{"formula": "TlSnVBr6", "sg": "P312, trigonal", "xc": "r²SCAN+U+rVV10", "E above hull [meV/atom]": 66, "density ρ [g/cm^3]": 4.75, "energy of formation including the spin-orbit interaction [eV/atom]": -0.900}
{"formula": "P4/mcc TaTe4(100) on Fm-3m Au(110)", "xc": "r²SCAN+rVV10", "separation work [J/m^2]": 1.04, "minimum interfacial distance [Å]": 2.62, "contact potential [eV]": -0.462}
{"formula": "AcAg3Sc4O12", "sg": "Im-3, cubic", "xc": "r²SCAN", "n(Ag 4d) per atom summed over filled states": 9.1, "centre of gravity of the occupied Ag 4d states with respect to the top of the valence band [eV]": -3.64, "n(Sc 3d) per atom summed over filled states": 1.2, "centre of gravity of the occupied Sc 3d states with respect to the top of the valence band [eV]": -2.45, "n(Ac 6d) per atom summed over filled states": 1.1, "centre of gravity of the occupied Ac 6d states with respect to the top of the valence band [eV]": -2.32}
{"formula": "TaNb4Se2S2 (20-1) surface", "sg": "C2/m, monoclinic", "case": "terminated by NbS over Se", "xc": "r²SCAN", "E_surf [J/m^2]": 0.79}